First-principles data

* Zr2Ag (space group I4/mmm): r2SCAN meta-GGA vibrational entropy (50 K) 15.9 J/(mol K), vibrational entropy (100 K) 46.2 J/(mol K), vibrational entropy (200 K) 90.0 J/(mol K), vibrational entropy (298 K) 118.2 J/(mol K), vibrational entropy (600 K) 169.5 J/(mol K), vibrational entropy (1000 K) 207.6 J/(mol K)
* MgCdTe2 (space group Pmn21): r2SCAN+rVV10 vibrational entropy (50 K) 36.0 J/(mol K), vibrational entropy (100 K) 77.2 J/(mol K), vibrational entropy (200 K) 134.8 J/(mol K), vibrational entropy (298 K) 172.0 J/(mol K), vibrational entropy (600 K) 240.0 J/(mol K), vibrational entropy (1000 K) 290.8 J/(mol K)